Calculated properties

When LiCu3Si in R3m is calculated with r2SCAN meta-GGA, the unit-cell volume (hexagonal axes, Z = 3) is 174.6 Å³.
We ran r2SCAN meta-GGA on GeO2 in I4/m and found that its unit-cell volume is 272.4 Å³ and its number of atoms in the cell is 24.
When Ba5Ga4Te4S7 in Imm2 is calculated with r2SCAN+rVV10, the unit-cell volume (Z = 2) is 1178 Å³.
We ran r2SCAN+U on LiZnTiRuO6 in R3 and found that its unit-cell volume (hexagonal axes, 30 atoms) is 302.4 Å³.
We ran r2SCAN meta-GGA on Nb4In5Sn3 in Amm2 and found that its unit-cell volume is 585.4 Å³ and its number of atoms in the cell is 24.
We ran DFT (PBEsol) on DyAu2Al2 in P4/nmm and found that its unit-cell volume (Z = 2) is 193.9 Å³.
When CaPrSi3 in P2_1/m is calculated with r2SCAN meta-GGA, the unit-cell volume (10 atoms) is 223.7 Å³.
We ran r2SCAN+rVV10 on ferroelectric LiTaO3 in R3c and found that its unit-cell volume (hexagonal axes) is 313.3 Å³ and its number of atoms in the cell is 30.
When CoAl in R-3m is calculated with DFT (PBE), the unit-cell volume (hexagonal axes, 6 atoms) is 69.51 Å³.
When Sc2InN3 in P4/nmm is calculated with DFT (PBEsol), the unit-cell volume is 139.3 Å³ and the number of formula units Z is 2.
We ran DFT (PBEsol) on TlPS3 in Immm and found that its unit-cell volume is 472.7 Å³ and its number of formula units Z is 4.
We ran vdW-DF3-opt1 on Cs2LiYI6 in Fm-3m and found that its unit-cell volume (Z = 4) is 1625 Å³.
We ran GFN1-xTB (tight binding) on Pt in Fm-3m and found that its unit-cell volume is 69.11 Å³, its number of atoms in the cell is 4 and its volume per atom is 17.28 Å³.
When Y3PdNiCuSi3 in P-6 is calculated with DFT (PBEsol), the unit-cell volume is 154.9 Å³ and the number of atoms in the cell is 9.
We ran PET-OMAD-S+D3(BJ) (machine-learned potential) on CdI2-type magnesium iodide and found that its unit-cell volume is 93.00 Å³ and its number of formula units Z is 1.
When CuF3 in R-3c is calculated with vdW-DF3-opt1, the unit-cell volume (hexagonal axes, 24 atoms) is 272.2 Å³.
We ran r2SCAN meta-GGA on LuZrN2 in Pmma and found that its unit-cell volume (Z = 6) is 301.7 Å³.
We ran r2SCAN meta-GGA on Sr2IrRh3 in R-3m and found that its unit-cell volume (hexagonal axes) is 342.8 Å³, its number of atoms in the cell is 18 and its volume per atom is 19.04 Å³.
We ran r2SCAN+rVV10 on Hg2CdF8 in P-1 and found that its unit-cell volume is 158.6 Å³, its number of atoms in the cell is 11 and its volume per atom is 14.42 Å³.
When KCu4AsS4 in P2_1 is calculated with vdW-DF-cx, the unit-cell volume (20 atoms) is 378.0 Å³.
We ran WC on YCo in Cmcm and found that its unit-cell volume is 152.3 Å³ and its number of atoms in the cell is 8.
We ran r2SCAN+rVV10 on K2TeOF4 in Cmcm and found that its unit-cell volume (Z = 4) is 537.6 Å³.
We ran r2SCAN0 on orthorhombic barium iodide and found that its unit-cell volume (12 atoms) is 515.2 Å³ and its volume per atom is 42.93 Å³.
When Fe4MnC2As in I4/mcm is calculated with DFT (PBE), the unit-cell volume (32 atoms) is 316.2 Å³.